We ran r²SCAN on YZr4N4 in C2/m, monoclinic and found that its smallest supercell area lattice-matched to diamond(001) within 2% is 158 Å² and its epitaxial strain on diamond(001) (best simple lattice match) is 8.1 %.